Calculated properties

1. TiNb3C2N2 (R3m), neutral hydrogen at an interstitial site, periodic cell with 32 atoms: DFT-r2SCAN maximum displacement of a host atom from its unrelaxed position 0.143 Å
2. Ta8W (I4/mmm), neutral N interstitial, 27-atom cell: DFT-r2SCAN maximum displacement of a host atom from its unrelaxed position 0.365 Å
3. Ga3PAsSb (P-4m2), neutral phosphorus interstitial, periodic cell with 24 atoms: DFT-r2SCAN maximum displacement of a host atom from its unrelaxed position 1.117 Å